DFT results

[r2SCAN] Ta4W2C3N3 (R-3m): total spin moment = 0.00 μB per formula unit
[r²SCAN+rVV10] T2-Al2MgC2 (P-3m1): total magnetic moment = 0.00 μB per formula unit
[r²SCAN+rVV10] InLa2Se4Cl (Pbam): magnetic moment per formula unit = 0.00 μB
[BEEF-vdW] NiCo3Fe4 (I4/mmm) (remark: another spin order may be lower): net magnetic moment = 16.72 μB per formula unit